Calculated properties

monoclinic hafnium oxide (space group P21/c, no. 14), nitrogen replacing oxygen (N_O)
functional: PBE0
remark: N_O(+5) may not be converged
ε(5+/4+) − Ev: 0.91 eV

Ba3HfF10 (space group Cmcm, no. 63), aluminum replacing hafnium (Al_Hf)
functional: DD-RSH-CAM
remark: further charges may be stable
ε(0/-) − Ev: 4.81 eV
Ec − ε(0/-): 7.75 eV

Rb5LiO2Te (space group P4/mmm, no. 123), nitrogen replacing oxygen (N_O)
functional: r2SCAN+rVV10 with HSE06 band edges
ε(+/0) − Ev: 0.69 eV
Ec − ε(+/0): 1.26 eV

Na2Ga2GeO6 (space group C2/m, no. 12), aluminum replacing germanium (Al_Ge)
functional: r2SCAN with HSE06 band edges
remark: further charges may be stable
ε(0/-) − Ev: 1.65 eV
Ec − ε(0/-): 3.50 eV

SbO2F (space group Cc, no. 9), interstitial fluorine (F_i)
functional: HSE06
ε(+/-) − Ev: 1.82 eV
Ec − ε(+/-): 1.41 eV

Sr3ScP3 (space group P21/c, no. 14), lithium replacing strontium (Li_Sr), Wyck. 4e, frac. coords [0.31, 0.74, 0.79]
functional: DD-RSH-CAM
ε(3+/-) − Ev: 0.55 eV
Ec − ε(3+/-): 2.13 eV

cubic yttrium oxide (space group Ia-3, no. 206), complex of nitrogen replacing oxygen and an yttrium vacancy (N_O–V_Y)
functional: r2SCAN
ε(4+/2+) − Ev: 0.01 eV
ε(2+/+) − Ev: 1.36 eV
ε(+/0) − Ev: 1.61 eV
ε(0/3-) − Ev: 2.45 eV

monoclinic ZrO2 (space group P21/c), Si on Zr's site next to Ta on Zr's site
functional: PBE0
ε(2+/+) − Ev: 0.94 eV
ε(+/-) − Ev: 5.09 eV